Simulation summary

PET-OMAD-S (machine-learned potential) gives HfAlC$_{2}$ (P4/mmm) a lowest optical phonon at the zone centre (negative if imaginary) of 174.1 cm⁻¹, a mean linear thermal expansion coefficient at 300 K of 9.611 10⁻⁶/K, a thermal expansion coefficient across the c axis at 300 K of 7.596 10⁻⁶/K, a thermal expansion coefficient along the c axis at 300 K of 13.64 10⁻⁶/K, a mean Grüneisen parameter at 300 K of 2.136 and a heat capacity at constant pressure at 300 K of 79.04 J/(mol K).

DFT (PBEsol) predicts that TiVSi$_{2}$ (P2/m) has a lowest optical phonon at the zone centre (negative if imaginary) of 88.95 cm⁻¹, a mean linear thermal expansion coefficient at 300 K of 12.38 10⁻⁶/K, a mean Grüneisen parameter at 300 K of 1.988, a heat capacity at constant pressure at 300 K of 91.56 J/(mol K) and an entropy at 298.15 K of 97.64 J/(mol K).

DFT (PBEsol) predicts that BaAg$_{2}$S$_{2}$ (P$\bar{3}$m1) has a lowest optical phonon at the zone centre (negative if imaginary) of 54.25 cm⁻¹, a mean linear thermal expansion coefficient at 300 K of 19.97 10⁻⁶/K, a thermal expansion coefficient across the c axis at 300 K of 22.02 10⁻⁶/K, a thermal expansion coefficient along the c axis at 300 K of 15.88 10⁻⁶/K, a mean Grüneisen parameter at 300 K of 2.142 and a heat capacity at constant pressure at 300 K of 124.10 J/(mol K).

PET-OMAD-S (machine-learned potential) gives cubic perovskite CsCdCl$_{3}$ a lowest optical phonon at the zone centre (negative if imaginary) of 46.91 cm⁻¹, a mean linear thermal expansion coefficient at 300 K of 27.14 10⁻⁶/K, a mean Grüneisen parameter at 300 K of 1.950, a heat capacity at constant pressure at 300 K of 126.95 J/(mol K) and an entropy at 298.15 K of 236.50 J/(mol K).